Calculated properties

r²SCAN+rVV10 run on BiSbTeSe2 (R3m, No. 160) finished: lattice contribution to the thermal conductivity along a at 300 K (Boltzmann transport, r2SCAN functional) = 2.15 W/(m·K), lattice thermal conductivity along the b axis at 300 K (BTE, r2SCAN) = 2.15 W/(m·K), κph ∥ c (300 K, BTE, r2SCAN) = 0.73 W/(m·K), phonon mean free path at 50% cumulative lattice thermal conductivity at 300 K (BTE, r2SCAN) = 26.0 nm, mean κ_lat at 300 K with no phonon–isotope scattering (r2SCAN phonon BTE) = 1.68 W/(m·K), relative weight of four-phonon processes in the scattering of heat-conducting phonons at 300 K (r2SCAN Boltzmann transport) = 6.9 %
r²SCAN+rVV10 run on Mg2ZnTe3 (Cc, No. 9) finished: lattice contribution to the thermal conductivity along a at 300 K (Boltzmann transport, r2SCAN functional) = 10.41 W/(m·K), lattice thermal conductivity along the b axis at 300 K (BTE, r2SCAN) = 9.39 W/(m·K), κph ∥ c (300 K, BTE, r2SCAN) = 10.42 W/(m·K), phonon mean free path at 50% cumulative lattice thermal conductivity at 300 K (BTE, r2SCAN) = 250.5 nm, mean κ_lat at 300 K with no phonon–isotope scattering (r2SCAN phonon BTE) = 10.26 W/(m·K), relative weight of four-phonon processes in the scattering of heat-conducting phonons at 300 K (r2SCAN Boltzmann transport) = 18.0 %
DFT-r2SCAN run on TmCoH3 (Cmcm, No. 63) (remark: without scattering by spins) finished: lattice contribution to the thermal conductivity along a at 300 K (Boltzmann transport, r2SCAN functional) = 24.41 W/(m·K), lattice thermal conductivity along the b axis at 300 K (BTE, r2SCAN) = 15.22 W/(m·K), κph ∥ c (300 K, BTE, r2SCAN) = 22.06 W/(m·K), mean κ_lat at 300 K with no phonon–isotope scattering (r2SCAN phonon BTE) = 20.57 W/(m·K), max. principal κL (300 K, BTE, r2SCAN) = 24.41 W/(m·K)
DFT-r2SCAN run on Cs4Hg3ZnIn2Al2Te12 (C2, No. 5) finished: lattice contribution to the thermal conductivity along a at 300 K (Boltzmann transport, r2SCAN functional) = 0.29 W/(m·K), lattice thermal conductivity along the b axis at 300 K (BTE, r2SCAN) = 0.26 W/(m·K), κph ∥ c (300 K, BTE, r2SCAN) = 0.15 W/(m·K), phonon mean free path at 50% cumulative lattice thermal conductivity at 300 K (BTE, r2SCAN) = 23.9 nm, mean κ_lat at 300 K with no phonon–isotope scattering (r2SCAN phonon BTE) = 0.23 W/(m·K), relative weight of four-phonon processes in the scattering of heat-conducting phonons at 300 K (r2SCAN Boltzmann transport) = 23.1 %
DFT-r2SCAN run on KLa2NbO6 (C2/m, No. 12) finished: lattice contribution to the thermal conductivity along a at 300 K (Boltzmann transport, r2SCAN functional) = 3.94 W/(m·K), lattice thermal conductivity along the b axis at 300 K (BTE, r2SCAN) = 4.59 W/(m·K), κph ∥ c (300 K, BTE, r2SCAN) = 3.11 W/(m·K), phonon mean free path at 50% cumulative lattice thermal conductivity at 300 K (BTE, r2SCAN) = 33.3 nm, mean κ_lat at 300 K with no phonon–isotope scattering (r2SCAN phonon BTE) = 3.85 W/(m·K), relative weight of four-phonon processes in the scattering of heat-conducting phonons at 300 K (r2SCAN Boltzmann transport) = 4.3 %
r²SCAN+rVV10 run on HfGeTe4 (Cmc21) finished: lattice contribution to the thermal conductivity along a at 300 K (Boltzmann transport, r2SCAN functional) = 6.38 W/(m·K), lattice thermal conductivity along the b axis at 300 K (BTE, r2SCAN) = 0.96 W/(m·K), κph ∥ c (300 K, BTE, r2SCAN) = 2.50 W/(m·K), phonon mean free path at 50% cumulative lattice thermal conductivity at 300 K (BTE, r2SCAN) = 44.6 nm, mean κ_lat at 300 K with no phonon–isotope scattering (r2SCAN phonon BTE) = 3.33 W/(m·K), relative weight of four-phonon processes in the scattering of heat-conducting phonons at 300 K (r2SCAN Boltzmann transport) = 4.2 %
DFT-r2SCAN run on RbLi6SbO6 (R-3m, No. 166) finished: lattice contribution to the thermal conductivity along a at 300 K (Boltzmann transport, r2SCAN functional) = 9.08 W/(m·K), lattice thermal conductivity along the b axis at 300 K (BTE, r2SCAN) = 9.08 W/(m·K), κph ∥ c (300 K, BTE, r2SCAN) = 9.70 W/(m·K), phonon mean free path at 50% cumulative lattice thermal conductivity at 300 K (BTE, r2SCAN) = 52.0 nm, mean κ_lat at 300 K with no phonon–isotope scattering (r2SCAN phonon BTE) = 9.50 W/(m·K), relative weight of four-phonon processes in the scattering of heat-conducting phonons at 300 K (r2SCAN Boltzmann transport) = 5.0 %
DFT-r2SCAN run on Mg3ZnS4 (P-43m, No. 215) finished: lattice contribution to the thermal conductivity along a at 300 K (Boltzmann transport, r2SCAN functional) = 17.73 W/(m·K), lattice thermal conductivity along the b axis at 300 K (BTE, r2SCAN) = 17.73 W/(m·K), κph ∥ c (300 K, BTE, r2SCAN) = 17.73 W/(m·K), phonon mean free path at 50% cumulative lattice thermal conductivity at 300 K (BTE, r2SCAN) = 70.0 nm, mean κ_lat at 300 K with no phonon–isotope scattering (r2SCAN phonon BTE) = 18.66 W/(m·K), relative weight of four-phonon processes in the scattering of heat-conducting phonons at 300 K (r2SCAN Boltzmann transport) = 9.0 %
DFT-r2SCAN run on SrZrTeO6 (P312, No. 149) finished: lattice contribution to the thermal conductivity along a at 300 K (Boltzmann transport, r2SCAN functional) = 6.06 W/(m·K), lattice thermal conductivity along the b axis at 300 K (BTE, r2SCAN) = 6.06 W/(m·K), κph ∥ c (300 K, BTE, r2SCAN) = 3.43 W/(m·K), phonon mean free path at 50% cumulative lattice thermal conductivity at 300 K (BTE, r2SCAN) = 24.4 nm, mean κ_lat at 300 K with no phonon–isotope scattering (r2SCAN phonon BTE) = 5.23 W/(m·K), relative weight of four-phonon processes in the scattering of heat-conducting phonons at 300 K (r2SCAN Boltzmann transport) = 5.5 %
DFT-r2SCAN run on calcium metagermanate perovskite (Pnma, No. 62) finished: lattice contribution to the thermal conductivity along a at 300 K (Boltzmann transport, r2SCAN functional) = 8.86 W/(m·K), lattice thermal conductivity along the b axis at 300 K (BTE, r2SCAN) = 9.28 W/(m·K), κph ∥ c (300 K, BTE, r2SCAN) = 8.38 W/(m·K), phonon mean free path at 50% cumulative lattice thermal conductivity at 300 K (BTE, r2SCAN) = 32.0 nm, mean κ_lat at 300 K with no phonon–isotope scattering (r2SCAN phonon BTE) = 8.94 W/(m·K), relative weight of four-phonon processes in the scattering of heat-conducting phonons at 300 K (r2SCAN Boltzmann transport) = 6.6 %